Computed values

tetragonal Fe5Ir2Ga (P4/mmm) / r²SCAN / magnetic moment 15.91 μB per formula unit
rhombohedral Tl3SbS3 (R3m) / PBE / magnetic moment 0.00 μB per formula unit
tetragonal YbFeNiGe2 (I-4m2) / r²SCAN / magnetic moment 0.00 μB per formula unit
monoclinic Pd(BF4)2 (C2/m) / r2SCAN+rVV10 / magnetic moment 0.00 μB per formula unit
rhombohedral Fe4Ge (R-3m) / r²SCAN / magnetic moment 10.15 μB per formula unit
orthorhombic Mg6CoGe2H6 (Immm) / r²SCAN / magnetic moment 0.00 μB per formula unit
ScZr2NbGa2 (P-3m1) / r²SCAN / magnetic moment 0.00 μB per formula unit
trigonal Fe3Co4Pt3 (P3m1) / r²SCAN (remark: another spin order may be lower) / magnetic moment 16.79 μB per formula unit
tetragonal Ti5Cu4Pt (P4/mmm) / PBEsol (remark: another spin order may be lower) / magnetic moment 2.06 μB per formula unit
tetragonal HfZrCo2Cu2Zn2 (P-4m2) / PBEsol (remark: another spin order may be lower) / magnetic moment 0.59 μB per formula unit
hexagonal Y8AuIn3 (P63mc) / r²SCAN / magnetic moment 0.00 μB per formula unit
cubic MnIr7 (Fm-3m) / r2SCAN+rVV10 / magnetic moment 0.00 μB per formula unit
monoclinic K2Pt2Ge (C2/c) / r²SCAN / magnetic moment 0.00 μB per formula unit
cubic MnRhPtSn (F-43m) / r²SCAN (remark: another spin order may be lower) / magnetic moment 4.69 μB per formula unit
cinnabar CdTe (P3121) / HSE06+D3 / magnetic moment 0.00 μB per formula unit
tetragonal Na6Li2Hg (P4/nmm) / r²SCAN / magnetic moment 0.00 μB per formula unit
cubic ErHg2In (Fm-3m) / LDA (remark: 4f moments left out) / magnetic moment 0.00 μB per formula unit
FePt (Pm-3m) / PBEsol (remark: not the ground state) / magnetic moment 3.41 μB per formula unit
hexagonal CaCr2Al9 (P6/mmm) / r²SCAN / magnetic moment 0.00 μB per formula unit
orthorhombic Fe3NiB2 (Cmcm) / rSCAN (remark: another spin order may be lower) / magnetic moment 7.19 μB per formula unit
tetragonal PtCoNi2Al4 (P4mm) / revPBE / magnetic moment 0.46 μB per formula unit
cubic Mg8CuAg7Sb8 (F-43m) / r2SCAN+rVV10 / magnetic moment 0.00 μB per formula unit
orthorhombic Ni3Rh5 (Cmmm) / PBEsol / magnetic moment 2.86 μB per formula unit
Ca2MnPd3As4 (P-4m2) / r²SCAN / magnetic moment 0.00 μB per formula unit